Simulation summary

We ran DFT (r2SCAN) on calcium fluoroberyllate (CaBeF<sub>4</sub>) [I4<sub>1</sub>/amd] and found that its cell volume (Z = 4) is 287.5 Å³. When the calcium manganese phosphide CaMnP₂ [P4/nmm] is calculated with DFT (r2SCAN), the cell volume V is 150.6 Å³, the number of formula units Z is 2 and the volume per atom is 18.82 Å³. When C<sub>12</sub>H<sub>32</sub>Se<sub>2</sub>Si<sub>4</sub> [P-1] is calculated with r2SCAN+rVV10, the volume of the conventional unit cell is 502.0 Å³, the number of atoms in the cell is 50 and the volume per atom is 10.04 Å³. When Na<sub>4</sub>H<sub>2</sub>O<sub>2</sub>BrCl [Pm] is calculated with PBEsol+D3(BJ), the volume of the unit cell (Z = 1) is 148.8 Å³. We ran optB88-vdW on InAlPAs [Pmc2<sub>1</sub>] and found that its unit cell volume is 197.7 Å³ and its number of formula units Z is 2. When Ca<sub>6</sub>Bi<sub>2</sub>S<sub>9</sub> [Cmcm] is calculated with r2SCAN+rVV10, the unit cell volume (Z = 4) is 1615 Å³. We ran PET-OMAD-S (machine-learned potential) on Hf<sub>2</sub>TiMoSi<sub>4</sub> [Pmmm] and found that its unit-cell volume is 125.0 Å³ and its number of formula units Z is 1. When YScGaN<sub>3</sub> [Imm2] is calculated with DFT (PBEsol), the volume of the conventional unit cell is 141.5 Å³, the number of formula units Z is 2 and the volume per atom is 11.79 Å³.